Computed values

1. Cu3Mo2O9 (Pnma): r²SCAN unit-cell volume 776.2 Å³, number of atoms in the cell 56
2. CrCoP (Pnma): GGA-PBEsol cell volume 128.4 Å³, number of atoms in the cell 12, volume per atom 10.70 Å³
3. CrNi6P (P4/mmm): MACE-MPA-0 (machine-learned potential) conventional cell volume 87.79 Å³, number of formula units Z 1, volume per atom 10.97 Å³
4. Ga2AlInO6 (R3): GGA-PBE volume of the unit cell (hexagonal axes, 30 atoms) 314.2 Å³
5. U-Fe-Ga compound UFeGa5 (P4/mmm, no. 123): GGA-PBEsol cell volume 116.5 Å³, number of atoms in the cell 7, volume per atom 16.65 Å³
6. calcium tantalum iridium silicide (Ca2TaIr4Si3) (P-4m2, no. 115): HSE conventional cell volume (Z = 1) 174.1 Å³
7. niobium monoarsenide (NbAs) (I41md, no. 109): r²SCAN unit cell volume 140.6 Å³, number of atoms in the cell 8
8. thallium lanthanum fluoride (TlLaF6) (C2, no. 5): r²SCAN unit cell volume 623.5 Å³, number of formula units Z 6
9. GaAl3N4 (Cm): r²SCAN unit cell volume 170.4 Å³, number of atoms in the cell 16
10. lanthanum iron silicide (LaFeSi3) (I4mm, no. 107): r2SCAN+rVV10 volume of the conventional unit cell 168.3 Å³, number of formula units Z 2
11. lanthanum manganese silicide (La3Mn4Si6) (P-3m1, no. 164): GGA-PBE conventional cell volume (Z = 1) 259.6 Å³
12. iron cobalt silicide (Fe5CoSi2) (P-4m2, no. 115): SevenNet-l3i5 (machine-learned potential) cell volume V (Z = 1) 88.16 Å³
13. In2AsSb (P-4m2, no. 115): r²SCAN unit cell volume 127.1 Å³, number of formula units Z 1, volume per atom 31.79 Å³
14. cadmium manganese oxide (Cd3MnO4) (Pm-3m, no. 221): GGA-PBEsol unit cell volume (8 atoms) 100.1 Å³
15. rock-salt SrO (Fm-3m): PBE0 unit cell volume (Z = 4) 136.8 Å³
16. zirconium dialuminide (ZrAl2) (P6/mmm, no. 191): SCAN volume of the conventional unit cell (Z = 1) 53.69 Å³, volume per atom 17.90 Å³
17. Ga2Al2NP3 (P1, no. 1): GFN1-xTB (tight binding) unit cell volume (8 atoms) 154.6 Å³, volume per atom 19.33 Å³
18. WIF2 (Cmcm, no. 63): r2SCAN+U+rVV10 conventional cell volume 401.9 Å³, number of formula units Z 4, volume per atom 25.12 Å³
19. Cu3Au-type PdAu3: vdW-DF3-opt2 conventional cell volume 67.16 Å³, number of formula units Z 1
20. ordered Ca0.75Sr0.25 (P63/mmc, no. 194): PBE+D3 conventional cell volume (8 atoms) 370.0 Å³
21. crocoite (lead(II) chromate): MS2 unit cell volume 350.4 Å³, number of formula units Z 4, volume per atom 14.60 Å³
22. calcium zirconium titanium oxide (Ca3Zr2TiO9) (P21/c, no. 14): r²SCAN unit-cell volume (Z = 4) 739.2 Å³
23. PtNiSi2 (P4mm): GGA-PBEsol unit cell volume 51.71 Å³, number of formula units Z 1, volume per atom 12.93 Å³
24. Zr3SbH (Pm-3m): r²SCAN volume of the unit cell (Z = 1) 88.80 Å³
25. Ta-Ir-Co compound TaIr2Co (Ama2, no. 40): rMS-RPBEl cell volume (16 atoms) 221.2 Å³, volume per atom 13.82 Å³
26. ordered Ge0.75Si0.25 (P-4m2, no. 115): r²SCAN conventional cell volume 88.57 Å³, number of atoms in the cell 4
27. Hf3Si3N8 (C2, no. 5): r²SCAN conventional cell volume (28 atoms) 324.7 Å³
28. copper gold iodide (CuAuI4) (C2/c, no. 15): HSE unit-cell volume (24 atoms) 900.0 Å³
29. calcium rhodium aluminum oxide (Ca2RhAlO6) (C2/m, no. 12): GGA-PBEsol (remark: doubtful) unit cell volume 212.1 Å³, number of atoms in the cell 20
30. Cd2NiO3 (P-3m1): r2SCAN+U volume of the unit cell 69.96 Å³, number of atoms in the cell 6
31. lithium copper oxide (LiCuO) (I4/mmm, no. 139): GGA-PBEsol unit cell volume (Z = 8) 267.7 Å³, volume per atom 11.15 Å³
32. copper(II) sulphide (CuS) (P63/mmc, no. 194): GGA-PBE cell volume V 59.84 Å³, number of formula units Z 2